F2O2U (space group R-3m, No. 166) | CHGNet 0.3.0+D3(BJ) (machine-learned potential) | cell volume V (hexagonal axes) 243.7 Å³ | number of atoms in the cell 15
AlFe3 (space group Fm-3m, No. 225) | WC | cell volume (Z = 4) 183.9 Å³
InLuSc (space group P4/nmm, No. 129) | DFT-r2SCAN | cell volume 154.6 Å³ | number of atoms in the cell 6
1T-TiSe2 (space group P-3m1) | r²SCAN+rVV10 | volume of the unit cell (3 atoms) 66.15 Å³
KLiSe3Ti (space group C2/c, No. 15) | r²SCAN+rVV10 | unit cell volume 596.4 Å³ | number of atoms in the cell 24
BrMgSbTe2 (space group C2/m, No. 12) | DFT (LDA) | cell volume V 603.2 Å³ | number of atoms in the cell 20
BiF5 (space group I4/m, No. 87) | PBE+D3(BJ) (remark: doubtful) | unit-cell volume 193.1 Å³ | number of atoms in the cell 12
TiZnZr2 (space group P4_2/mmc, No. 131) | PET-MAD-S 1.6 (machine-learned potential) | volume of the conventional unit cell (8 atoms) 154.0 Å³
TiHCl (space group R-3m) | DFT-r2SCAN | volume of the unit cell (hexagonal axes) 261.9 Å³ | number of formula units Z 6
F42MgPt7Sr6 (space group R-3, No. 148) | r²SCAN0 | cell volume (hexagonal axes, 168 atoms) 2606 Å³
O8SiTiZr2 (space group I-4m2, No. 119) | MACE-MPA-0 (machine-learned potential) | volume of the conventional unit cell (24 atoms) 289.7 Å³ | volume per atom 12.07 Å³
Cu2MgO4 (space group R3m, No. 160) | DFT-r2SCAN | volume of the unit cell (hexagonal axes, Z = 6) 423.4 Å³ | volume per atom 10.08 Å³
C2GeSn3 (space group P3m1, No. 156) | rev-vdW-DF2 | unit-cell volume 241.4 Å³ | number of formula units Z 2
Co2Ta3Ti (space group Fmm2, No. 42) | DFT-r2SCAN | conventional cell volume (24 atoms) 361.9 Å³
H14P6Si5 (space group I2_13, No. 199) | DFT-r2SCAN | unit cell volume (Z = 4) 7377 Å³ | volume per atom 73.77 Å³
HgMn3Te4 (space group Pm, No. 6) | r²SCAN+rVV10 (remark: not the ground state) | cell volume V 259.7 Å³ | number of formula units Z 1 | volume per atom 32.46 Å³